Calculated properties

C3H9Cl2PPt (P21/c)
functional: r²SCAN+rVV10
minimum C–H interatomic distance: 1.09 angstrom
minimum C–P interatomic distance: 1.80 angstrom
minimum Pt–P interatomic distance: 2.20 angstrom
minimum Pt–Cl interatomic distance: 2.30 angstrom

B2LaNi8Zr (P6/mmm, hexagonal)
functional: r2SCAN meta-GGA
ω_p: 3.27 eV
rms electron group velocity at E_F: 3.35 ×10⁵ m/s
ρ_0 × λ: 16.6 ×10⁻¹⁶ Ω m²
ħω_p,min: 2.56 eV
maximum plasma energy ħω_p: 4.35 eV
resistivity × MFP along the best axis: 10.4 ×10⁻¹⁶ Ω m²

Ca9CdO10 (C2/m, monoclinic), hydrogen interstitial defect (H_i)
functional: r²SCAN with HSE06 band edges
zero-phonon line for hole capture in charge state -1: 3.42 eV
relaxation energy E_rel (hole capture, initial charge -1): 1.92 eV
peak photon energy emitted if hole capture by the -1 charge state is radiative: 1.50 eV
PL FWHM (300 K, hole capture, initial charge -1): 0.80 eV

Li2FeO3 (C2/m)
functional: r²SCAN+U
hole mass m_h at 10 degrees from [10−1]: 1.8 m₀
effective hole mass parallel to b: 11 m₀
hole mass m_h at 10 degrees from [101]: 12 m₀

Co2GaTi3 (P4/mmm, tetragonal)
functional: r2SCAN meta-GGA
ω_p: 2.66 eV
rms electron group velocity at E_F: 2.57 ×10⁵ m/s
ρ_0 × λ: 19.3 ×10⁻¹⁶ Ω m²
ħω_p,min: 2.53 eV
maximum plasma energy ħω_p: 2.73 eV
resistivity × MFP along the best axis: 19.1 ×10⁻¹⁶ Ω m²

La3Ag (P4/mmm), on the lattice of La3Cu
functional: GGA-PBEsol
calculated band gap: 0.0 eV

Cu2La3Sn2 (Immm, orthorhombic), (011)-oriented surface, La termination above Sn
functional: r2SCAN meta-GGA
WF: 2.7 eV

Ba2OSnSr (Imma, orthorhombic), holes in the valence band
functional: r²SCAN with spin–orbit coupling
remark: The undoped crystal's own electrons and holes change the coefficient by 10 μV/K or more up to 10¹⁹ per cm³ at 300 K, up to 10²⁰ at 600 K and up to 10²⁰ at 900 K, and the second set's often at heavier doping and lower temperature too. Those values, of which some even have their sign reversed, hang on the overlap, and on giving electrons and holes the same relaxation time. r2SCAN can close a real gap. HSE06 gives these bands no gap
max. power factor/τ (T = 300 K): 4.0 ×10¹⁰ W/(m K² s)
max. power factor/τ (T = 600 K): 13 ×10¹⁰ W/(m K² s)
max. power factor/τ (T = 900 K): 27 ×10¹⁰ W/(m K² s)

BaMg2Sb2 (P-3m1, trigonal), missing antimony atom (v_Sb)
functional: r²SCAN+rVV10 with HSE06 band edges
remark: further charges may be stable
zero-phonon energy for electron capture at a centre of charge +2: 1.18 eV
reorganization energy for electron capture by the q = +2 defect: 0.34 eV
average phonon energy for electron capture in charge state +2: 18 meV
lower bound to the Huang-Rhys S factor for electron capture at a centre in charge state +2: 18.4
classical barrier height E_b for radiationless electron capture at defect charge +2: 0.53 eV
peak emission energy E_em for electron capture at charge +2 (if radiative): 0.84 eV

Sr3MgO (Pm-3m)
functional: r²SCAN+rVV10
shear elastic modulus: 20 GPa
modulus of elasticity: 50 GPa

Ta2VIr (P42/mmc)
functional: r2SCAN meta-GGA
unscreened free-electron (Drude) plasma energy: 3.68 eV
smallest principal value of unscreened ħω_p: 3.63 eV
position of the lowest plasmon resonance: 23.49 eV
solar absorptivity of the opaque material: 36 %
light transmittance τ_v of a 10 nm layer: 10 %
hyperbolic window width: 0.00 eV

amorphous Si53H47 (at.%, 1.778 g/cm3)
functional: r²SCAN with HSE06's shift
remark: a learned potential made the glass; this method failed a lab check: refractive index
refractive index n at λ = 633 nm: 2.907